Simulation summary

crystal, symmetry, system, method, 50% thermal conductivity accumulation frequency at 100 nm grain size [cm^-1], 90% thermal conductivity accumulation frequency at 100 nm grain size [cm^-1]
MgHg₂CdTe₄, "I4̄2m, tetragonal", at 300 kelvin, r2SCAN+rVV10, 28, 69
K₄CdCl₆, "R3̄c, rhombohedral", at 300 kelvin, r2SCAN+rVV10, 39, 124